Crystal & Space group & System & Functional & Remark & Result \\
\hline
orthorhombic Nb5Mn & Cmmm & - & r²SCAN-L & - & calculated band gap 0.00 eV \\
tetragonal BaMgBiF & P4/nmm & H_i, Δμ at the growth limit of lowest defect ΔH_f & r²SCAN+rVV10 with HSE06 band edges & further charges may be stable & formation energy with Fermi level in mid gap 1.47 eV \\
orthorhombic Na5MnS4 & Pmmn & - & r²SCAN shifted to the HSE06 gap & - & calculated onset above band gap 0.09 eV; onset of direct absorption at 10 per μm 1.45 eV; direct absorption at 589 nm 12 per μm; efficiency of an ideal solar cell 0.5 μm thick by direct absorption 28.2 % \\
tetragonal Sc3MnRu2 & P4/mmm & - & r²SCAN & - & shear modulus 57.0 GPa; Young's modulus 146 GPa; Poisson ratio 0.28; density 6.23 g/cm³; hydrostatic bulk modulus 109 GPa; universal anisotropy index 0.15 \\
sodium bromide (100) (Fm-3m)/copper tantalum telluride (100) (P-43m) & - & - & r²SCAN+rVV10 with HSE06 band edges & - & valence offset (film less substrate) -2.43 eV; conduction offset (film less substrate) 1.27 eV \\
Er2Ti3Si4 & P41212 & - & r²SCAN & - & electrons per atom (filled shells, Er 5d) 2.4; band centre from the Fermi level (filled shells, Er 5d) -2.49 eV; electrons per atom (filled shells, Ti 3d) 2.9; band centre from the Fermi level (filled shells, Ti 3d) -1.49 eV; electrons per atom (filled shells, Si 3p) 3.1; band centre from the Fermi level (filled shells, Si 3p) -2.80 eV \\
hexagonal BaAlGe & P-6m2 & - & r²SCAN & - & formation energy -0.57 eV per atom \\
4H-SiC & P63mc & La on Si's site, site 2a at 0 0 0 & r²SCAN with HSE06 band edges & - & emission width at 300 K (electron capture at charge 0) 0.44 eV \\